Sr2Pb3O8 in C2/m, #12 by HSE06 -> calculated band gap 2.45 eV
FeS2I in C2/m, #12, under biaxial strain of +3% in the (001) plane by PBEsol+DMFT -> calculated band gap 0.00 eV
PbB2HfSe6 in R-3, #148 by MS-B86bl -> calculated band gap 1.37 eV
InSb2Se, atomically thin sheet, bilayer, 180° twist, Sb on top of Se by r2SCAN+D4 -> calculated band gap 0.00 eV